Q: What does r2SCAN+SOC give for hole carriers in CdO6Sr2U (P21/c)?
A: The Seebeck coefficient at 600 K (doping 1e+18 per cm³) is 759 μV/K, the Seebeck coefficient at 600 K (doping 1e+19 per cm³) is 561 μV/K, the Seebeck coefficient at 600 K (doping 1e+20 per cm³) is 364 μV/K and the Seebeck coefficient at 600 K (doping 1e+21 per cm³) is 174 μV/K.

Q: What does r²SCAN give for Sr2Ag6ZnGa (C2/m)?
A: The field gradient Vzz (Sr) is 1.61 ×10²¹ V/m², the field gradient's asymmetry (Sr) is 0.95, the quadrupole coupling size (Sr) is 11.9 MHz, the highest NQR line (Sr) is 1.83 MHz, the field gradient Vzz (Zn) is -5.68 ×10²¹ V/m² and the field gradient's asymmetry (Zn) is 0.23.

Q: What does r²SCAN give for IrRh (I41/amd)?
A: The permittivity at 633 nm (ε1) is -30 and the permittivity at 633 nm (ε2) is 39.

Task: estimate the r2SCAN+SOC result for CaFeBN (P4/nmm).
Answer: magnetic anisotropy constant -1.59 MJ/m³, magnetic anisotropy energy -0.48 meV per magnetic atom and spin magnetisation 0.48 T